formula & symmetry & system & method & result \\
\hline
PaO(OH)3·2H2O & C2 & no spin & r2SCAN+rVV10 & calculated band gap 3.5 eV \\
Cu$_{2}$GaBSe$_{4}$ & I$\bar{4}$ & - & hybrid DFT (HSE06) & electronic permittivity 7.76; refractive index 2.79; birefringence 0.013; reflectance below the gap 0.222; electronic polarisability 25.5 Å³ per formula unit \\
rhombohedral GeTe(11$\bar{2}$0)/cubic InP(100) heterojunction & - & - & r2SCAN+rVV10 with HSE06 band edges & valence offset (film less substrate) 0.80 eV \\
CoPd4Pt4 & I4/mmm & - & DFT (r2SCAN) & mean Bader basin volume (Co) 10.0 Å³; mean Bader basin volume (Pd) 14.4 Å³; mean Bader basin volume (Pt) 16.4 Å³ \\
bilayer with ZrNCl on top of antimonene & - & - & r2SCAN+rVV10 with HSE06 band edges & electron barrier from the lower sheet into the upper -1.15 eV \\
Rh2PtZn3 & P-3m1 & - & DFT (r2SCAN) & states at the Fermi level per eV per atom of its element (Rh 4d) 0.62; states at the Fermi level per eV per atom of its element (Pt 5d) 0.21; states at the Fermi level per eV per atom of its element (Zn 3d) 0.015 \\
In$_5$RuY & P4/mmm & - & DFT (r2SCAN) & energy of formation -0.4 eV/atom \\
AgCu & R$\bar{3}$m & -0.75% [0001] uniaxial strain & DFT (LDA) & density of states within about 0.2 eV of the Fermi level 0.290 states/eV per atom; mean Fermi velocity 12.08 10⁵ m/s \\
La$_2$MgNY & P4/mmm & - & r2SCAN+rVV10 & states at the Fermi level per eV per atom of its element (La 5d) 1.29; states at the Fermi level per eV per atom of its element (La 4f) 0.077; states at the Fermi level per eV per atom of its element (Y 4d) 0.83; states at the Fermi level per eV per atom of its element (N 2p) 0.045 \\
AlAuLiSc & F$\bar{4}$3m & - & WC & hole mass (harmonic mean over directions) 0.426 m_e \\
HfLaO$_6$Sb & P312 & - & DFT (r2SCAN) & vibrational free energy (50 K) 64 meV/atom; vibrational free energy (100 K) 62 meV/atom; vibrational free energy (200 K) 52 meV/atom; vibrational free energy (298 K) 34 meV/atom; vibrational free energy (600 K) -57 meV/atom; vibrational free energy (1000 K) -234 meV/atom \\
LaRu$_2$Si$_4$Y & Pm & - & DFT (r2SCAN) & elastic constant (C46) -4.9 GPa \\
C$_5$H$_4$N$_2$O$_5$Sr & P2$_1$/c & - & r2SCAN+rVV10 shifted to the HSE06 gap & refractive index at 589 nm (along c) 1.62; refractive index at 589 nm (along b) 1.86; refractive index at 589 nm (perpendicular to the bc plane) 1.92 \\
AgNi$_2$Sc$_4$Zn & R$\bar{3}$m & - & DFT (PBEsol) & volume 17 Å³/atom \\
Ag$_2$Au$_9$Pd & P4/mmm & - & WC & density of states within about 0.4 eV of the Fermi level 0.311 states/eV per atom \\
O$_3$RuSr & Cm & - & DFT (r2SCAN) & electron density of states mass 13 m_e; effective density of conduction states at 300 K 1.1e+21 per cm³; distance to the next conduction band of its spin 0.00 eV; hole mass 2.0 m_e; hole density of states mass 2.1 m_e; effective density of valence states at 300 K 7.7e+19 per cm³ \\